Computed values

According to DFT (r2SCAN), orthorhombic Ca-Ni-Ir compound Ca2NiIr2 in Immm has a Ca 3d partial density of states at the Fermi level per eV per Ca atom of 0.12, a Ni 3d partial density of states at the Fermi level per eV per Ni atom of 0.54 and an Ir 5d partial density of states at the Fermi level per eV per Ir atom of 0.50.
At the r2SCAN+rVV10 with HSE06 band edges level, a Ni(001)/Ta2O5(110) stack shows a Schottky barrier to the conduction band of 1.88 eV.
At the MACE-MPA-0 (machine-learned potential) level, CoMnO3 in R3 shows a lowest optical phonon frequency at Γ (imaginary shown as negative) of 134.3 cm-1.
According to r2SCAN+SOC, monoclinic Sr2CaYMg8Pt4 in Cm (remark: doubtful: it includes the strain energy of another functional's geometry) has an E_form of -0.64 eV/atom.
At the hybrid DFT (HSE06) level, monoclinic Na3Y(PO4)2 in C2/m shows a calculated band gap Eg of 6.70 eV.
According to r2SCAN+rVV10, C24H42As2Cl2Pt in P-1 has an E_form of -0.11 eV/atom.
At the MVS level, rhombohedral Al5PAs4 in R-3m shows a calculated band gap Eg of 0.00 eV.
According to PBE0-1/3, monoclinic In3YSb2Te6 in Cm has a calculated band gap Eg of 1.77 eV.